With PBEsol+DMFT, we obtain for Ni3Pt4Cu (P4/mmm) (at 2.5 GPa) an electronic specific heat coefficient of 51.032 mJ/(mol K²).

Calculations on tetragonal La6SnGe (P4/mmm, No. 123) with r2SCAN yield an energy above hull (E_hull) of 82 meV per atom, an energy of cohesion of 4.34 eV per atom, a D(EF) of 1.34 per eV per atom, a bare electronic specific heat coefficient γ of 25.20 mJ/(mol K²), a density of 6.94 g cm⁻³ and a formation energy with SOC of -0.496 eV per atom.

Calculations on trigonal AsSe (P-3m1, No. 164) with r2SCAN+rVV10 yield an energy above hull (E_hull) of 35 meV per atom, an energy of cohesion of 2.96 eV per atom, a D(EF) of 0.011 per eV per atom, a bare electronic specific heat coefficient γ of 0.06 mJ/(mol K²) and a density of 5.55 g cm⁻³. Experiment gives AsSe (monoclinic, P21/c) a density of 4.811 g/cm³.

With PET-OMAD-S (machine-learned potential), we obtain for NbRhCo2 (P4/mmm) a lowest optical phonon frequency at Γ (imaginary shown as negative) of 156.1 cm^-1, a mean linear expansion coefficient α at 300 K of 3.851 10⁻⁶/K, a Grüneisen coefficient at a temperature of 300 K of 0.851, an isobaric heat capacity at 300 K of 93.12 J/(mol K) and a standard entropy at 298.15 K of 114.64 J/(mol K).

With r2SCAN, we obtain for orthorhombic LaY3In4 (Pmma, No. 51) an energy above hull (E_hull) of 30 meV per atom, an energy of cohesion of 3.84 eV per atom, a D(EF) of 0.49 per eV per atom, a bare electronic specific heat coefficient γ of 9.20 mJ/(mol K²) and a density of 6.54 g cm⁻³.

Calculations on orthorhombic TiPt5 (Cmmm, No. 65) with r2SCAN yield an energy above hull (E_hull) of 0.0 meV per atom, an energy of cohesion of 6.18 eV per atom, a D(EF) of 0.79 per eV per atom, a bare electronic specific heat coefficient γ of 11.10 mJ/(mol K²), a density of 18.7 g cm⁻³ and a formation energy with SOC of -0.643 eV per atom.

Calculations on orthorhombic ZnRh2SiS6 (Imma, No. 74) with PET-MAD, harmonic, on a structure that the potential relaxed and DFT didn't yield an ω_upper/ω_lower of the lowest phonon gap (MLIP, 1 if none) of 1, a zero-point vibrational energy (ZPVE) from a machine-learning interatomic potential of 46.9 meV per atom and a vibrational entropy at 298 K from a machine-learning potential of 241 J/(mol K).

With r2SCAN+rVV10, we obtain for monoclinic CrVTe4 (C2/m, No. 12) an energy above hull (E_hull) of 64 meV per atom, an energy of cohesion of 3.52 eV per atom, a D(EF) of 0.42 per eV per atom, a bare electronic specific heat coefficient γ of 5.94 mJ/(mol K²), a density of 6.55 g cm⁻³ and a formation energy with SOC of -0.401 eV per atom.

With PBEsol+DMFT, we obtain for orthorhombic Y2Pd4AlGa3 (Amm2, No. 38) an electronic specific heat coefficient of 15.27 mJ/(mol K²).

With PBEsol+DMFT, we obtain for FeAl (Imma) an electronic specific heat coefficient of 24.30 mJ/(mol K²).

Calculations on LiMnO(PO4) (P-1) with r2SCAN+U yield an entropy of lattice vibrations at 50 K of 4.0 J/(mol K), an entropy of lattice vibrations at 100 K of 21.6 J/(mol K), an entropy of lattice vibrations at 200 K of 69.6 J/(mol K), an entropy of lattice vibrations at 298 K of 115.2 J/(mol K), an entropy of lattice vibrations at 600 K of 224.0 J/(mol K) and an entropy of lattice vibrations at 1000 K of 316.8 J/(mol K).

With r2SCAN, we obtain for Sc5Ru4Pd (P4/mmm) an energy above hull (E_hull) of 4 meV per atom, an energy of cohesion of 5.63 eV per atom, a D(EF) of 0.51 per eV per atom, a bare electronic specific heat coefficient γ of 12.1 mJ/(mol K²) and a density of 7.38 g cm⁻³.

With PBEsol+DMFT, we obtain for monoclinic NiV2S4(010) surface (C2/m, No. 12) (4.8 Å thick film) an electronic specific heat coefficient of 19.320 mJ/(mol K²).

Calculations on Sr2TbCu2GaO7 (Ima2) with r2SCAN yield an entropy of lattice vibrations at 50 K of 22 J/(mol K), an entropy of lattice vibrations at 100 K of 84 J/(mol K), an entropy of lattice vibrations at 200 K of 208 J/(mol K), an entropy of lattice vibrations at 298 K of 307 J/(mol K), an entropy of lattice vibrations at 600 K of 510 J/(mol K) and an entropy of lattice vibrations at 1000 K of 670 J/(mol K).

With PBEsol+DMFT, we obtain for Y5NiSe4 (I4/m) (+1.6% biaxial strain in the (001) plane) an electronic specific heat coefficient of 17.63 mJ/(mol K²).

With r2SCAN+rVV10, we obtain for orthorhombic Sr3TlBi2 (Immm, No. 71) an energy above hull (E_hull) of 2 meV per atom, an energy of cohesion of 3.16 eV per atom, a D(EF) of 0.13 per eV per atom, a bare electronic specific heat coefficient γ of 1.86 mJ/(mol K²), a density of 6.82 g cm⁻³ and a formation energy with SOC of -0.941 eV per atom.

With harmonic phonons (r2SCAN+U, with PBEsol+U's Born charges), we obtain for MgMnO3 (Pnma) a high-to-low edge ratio of the lowest vibrational band gap in r2SCAN with a Hubbard U correction (1 if no gap exists) of 1.04, a zero-point energy (r2SCAN+U) of 75.7 meV per atom, a r2SCAN+U vibrational entropy S_vib at 298 K of 73.5 J/(mol K) and a phonon heat capacity at 298 K in the harmonic approximation (r2SCAN+U) of 90.0 J/(mol K).

Calculations on triclinic Au2Ga13 (P-1, No. 2) with r2SCAN yield an energy above hull (E_hull) of 103 meV per atom, an energy of cohesion of 2.90 eV per atom, a D(EF) of 0.35 per eV per atom, a bare electronic specific heat coefficient γ of 12.3 mJ/(mol K²), a density of 7.84 g cm⁻³ and a formation energy with SOC of 0.005 eV per atom.

With r2SCAN, we obtain for Nb6PtAu (Pm-3) a mean linear expansion coefficient α at 300 K of 6.887 10⁻⁶/K, a Grüneisen coefficient at a temperature of 300 K of 1.829, an isobaric heat capacity at 300 K of 199.44 J/(mol K) and a standard entropy at 298.15 K of 295.76 J/(mol K).

With PBEsol+DMFT, we obtain for orthorhombic Ti3MoAlCo (Amm2, No. 38) an electronic specific heat coefficient of 11.070 mJ/(mol K²).

With r2SCAN+rVV10, we obtain for hexagonal CaNi (P6_3/mmc, No. 194) an energy above hull (E_hull) of 7 meV per atom, an energy of cohesion of 3.65 eV per atom, a D(EF) of 0.67 per eV per atom, a bare electronic specific heat coefficient γ of 3.14 mJ/(mol K²) and a density of 3.37 g cm⁻³.

With r2SCAN, we obtain for Sc5Ir3 (C2/m) an energy above hull (E_hull) of 29 meV per atom, an energy of cohesion of 6.08 eV per atom, a D(EF) of 0.66 per eV per atom, a bare electronic specific heat coefficient γ of 12.48 mJ/(mol K²), a density of 8.63 g cm⁻³ and a formation energy with SOC of -0.881 eV per atom.

Calculations on tetragonal Sr2MgAu4Sn3 (P-4m2, No. 115) with r2SCAN yield an energy above hull (E_hull) of 21 meV per atom, an energy of cohesion of 3.52 eV per atom, a D(EF) of 0.42 per eV per atom, a bare electronic specific heat coefficient γ of 9.8 mJ/(mol K²), a density of 9.06 g cm⁻³ and a formation energy with SOC of -0.649 eV per atom.

With r2SCAN, we obtain for monoclinic Ti3In (P2_1/m, No. 11) an energy above hull (E_hull) of 0.0 meV per atom, an energy of cohesion of 4.31 eV per atom, a D(EF) of 0.65 per eV per atom, a bare electronic specific heat coefficient γ of 6.08 mJ/(mol K²) and a density of 5.85 g cm⁻³.